Simulation summary

NbCuS$_{3}$ (space group Pnma); HSE; calculated smallest valence-to-conduction band separation at the same k-point: 1.03 eV; calculated band gap including spin-orbit coupling: 1.01 eV
AgLa$_{5}$Si$_{2}$ (space group I4/mcm); r²SCAN; maximum sphere-projected spin moment: 0.24 Bohr magnetons
V$_{2}$ZrCaO$_{8}$ (space group I-4m2); r²SCAN; rms atomic displacement of calcium per Cartesian direction at 298 K: 0.075 angstrom; rms atomic displacement of zirconium per Cartesian direction at 298 K: 0.068 angstrom; rms atomic displacement of vanadium per Cartesian direction at 298 K: 0.067 angstrom; rms atomic displacement of oxygen per Cartesian direction at 298 K: 0.096 angstrom
Zn$_{4}$CuLa$_{2}$Ge$_{3}$ (space group P-4m2); r²SCAN; Bader partial charge averaged over La sites: 1.49 e; Bader partial charge averaged over Cu sites: -0.43 e; Bader partial charge averaged over Zn sites: 0.00 e; Bader partial charge averaged over Ge sites: -0.86 e
Zn$_{2}$BaGeSi (space group I4mm); r²SCAN; calculated energy band gap: 0.00 eV
ZrS (space group I4$_{1}$md); r²SCAN shifted to the HSE06 gap; n$_{⊥c}$ (λ = 589 nm): 3.11; real part of the refractive index for E ∥ c at 589 nm: 3.77
IrNi$_{3}$ (space group Pnma); r²SCAN; magnetization: 0.67 T; spin polarisation at the Fermi level: -53 %
Tl$_{2}$SrP$_{2}$ (space group P6$_{3}$/mmc); LAK; formation enthalpy: -0.38 eV atom⁻¹
SnRh$_{2}$Ba (space group R-3m); HSE; mean atomic volume: 24.7 Å3/atom
InAu$_{2}$Lu$_{2}$ (space group P4/mbm); r²SCAN; magnetic moment: 0.00 μ_B/atom
CaNi$_{3}$P$_{4}$O$_{14}$ (space group P2$_{1}$/c); r²SCAN+U; energy above the convex hull: 0.0 meV per atom; volumetric mass density: 3.87 g/cm3
Be$_{2}$BaCs$_{2}$F$_{8}$ (space group R-3m); r²SCAN shifted to the HSE06 gap; refractive index n (λ → ∞): 1.48; high-frequency dielectric constant: 2.19; refractive index n (λ = 589 nm): 1.49; long-wavelength refractive-index anisotropy: 0.001; optical anisotropy Δn (589 nm): 0.001; constringence: 99